RuBa3OH6 (P4/mbm, no. 127) by r2SCAN meta-GGA → net spin moment 0.00 Bohr magnetons per atom
CsVO3 (Pbcm) by r2SCAN meta-GGA → ω_max 999 cm⁻¹, maximum longitudinal phonon frequency at the Gamma point 999 cm⁻¹, average phonon frequency ⟨ω⟩ 338 cm⁻¹, Debye characteristic temperature from the first moment of the phonon spectrum 649 K, maximum phonon gap width Δω_max 156 cm⁻¹, zero-point energy (ZPE) 62.9 meV per atom